Simulation summary

| crystal | space group | case | experiment | theory | remark | result |
|---|---|---|---|---|---|---|
| Cu2ZnGeTe2S2 | #5 | - | - | HSE | - | computed band-gap energy 1.0 eV |
| FrHCl6 | #12 | - | - | r²SCAN + SOC | - | energy separation of the spin-split valence bands 0.00 meV; spin-splitting coefficient αVB 0.00 eV Å; spin-splitting energy ΔE (CB) 0.00 meV; spin-splitting parameter α of the conduction band 0.00 eV Å |
| Ti3Co4Zn | #166 | - | - | r²SCAN | - | density ρ 7.28 g/cc; formation energy with respect to competing phases -14 meV/atom; cohesion energy 4.67 eV atom⁻¹; total density of states (TDOS) at EF 0.33 per eV per atom |
| TaNS | #198 | (1 1 1) slab | - | r²SCAN | may be polar | γ_surf 1.2 J m⁻² |
| ZrIrCuSn | F-43m | - | - | r²SCAN | - | ΔHf -0.5 eV atom⁻¹ |
| Pb2NiF6 | P-3m1 | - | - | WC | doubtful | harmonic mean of the directional hole effective masses 7.697 m_e |
| LiPbBr3 | #11 | - | - | GAM | - | harmonic mean of the directional hole effective masses 2.129 m_e |
| La3BiS3 | #12 | - | - | r²SCAN | - | frequency of the lowest Γ-point optical mode (negative values denote imaginary frequencies) 29.58 cm⁻¹ |
| Pb19Ti6RuO14I36 | #143 | - | - | r²SCAN | - | density ρ 5.49 g/cc; formation energy with respect to competing phases 51 meV/atom; cohesion energy 3.62 eV atom⁻¹ |
| Cs3IO5 | #63 | - | - | r²SCAN | - | ΔHf -1.2 eV atom⁻¹ |
| CoMn2O6 | #136 | - | - | r²SCAN+U | - | computed lowest direct bandgap 0.49 eV |
| ordered ZnTe0.2Se0.8 | #119 | - | - | r²SCAN+rVV10 | - | bulk modulus K 64 GPa |
| Mg5Rh | #12 | - | - | r²SCAN | - | ΔHf -0.2 eV atom⁻¹ |
| SrSnO3/PbTiO3 on SrSnO3(001) | - | - | - | a dielectric-dependent hybrid + SOC | - | valence band offset (SrSnO3 relative to PbTiO3) -1.813 eV; computed bandgap of SrSnO3 4.281 eV; computed bandgap of PbTiO3 2.291 eV |
| AlN (aluminium nitride) | - | structure relaxed at the r²SCAN level | band gap = 5.9 eV (hexagonal, 293 K) | r²SCAN with independent particles and HSE06's gap, where absorption reaches 1 per μm | - | computed optical gap 5.67 eV |
| Mg2ScHf3N6 | #12 | - | - | r²SCAN | - | product of resistivity and electron mean free path along the least favourable axis 31.7 ×10⁻¹⁶ Ω m² |
| Ca2MnZn3Ge4 | #115 | - | - | r²SCAN | - | net spin moment 0.0 μB/atom |
| Ga2InB3N6 | #189 | - | - | SOGGA | doubtful: the result may owe much to the strain of another method's geometry | CBM effective mass 0.45 m_e |
| aluminate sodalite Cd4Al6O12S | - | at T = 300 K | - | r²SCAN | - | volumetric heat capacity at constant volume 1.96 MJ/(m³ K); third- to second-order force ratio F3/F2 in percent at classical thermal displacements 16 |
| Cu2Cd0.25Fe0.75GeSe4 | I-42m | random alloy | - | r²SCAN | - | average magnitude of the local Fe spin moment (atomic spheres) 3.28 Bohr magnetons |
| ordered PtSe1.5S0.5 | #164 | - | - | r²SCAN+rVV10 | - | single-layer electron affinity 4.44 eV; layer thickness d (between outermost atomic centres) 2.72 angstrom; layer strain upon isolation from the bulk -1.0 %; stacking period per layer in the parent crystal 5.30 angstrom; closest atomic contact between neighboring layers 3.37 angstrom |
| CoIn2Te4 | #156 | - | - | r²SCAN+rVV10 | - | density ρ 5.97 g/cc; formation energy with respect to competing phases 122 meV/atom; cohesion energy 3.12 eV atom⁻¹ |
| CuScS2 | #156 | - | - | r²SCAN | signs depend on the cell's orientation | piezoelectric constant e15 0.25 C m⁻²; piezoelectric constant e22 -0.37 C m⁻²; piezoelectric constant e31 0.16 C m⁻²; piezoelectric constant e33 0.09 C m⁻² |
| BaRhSbO6 | #149 | - | - | optPBE-vdW | - | net spin moment 0.2 μB/atom |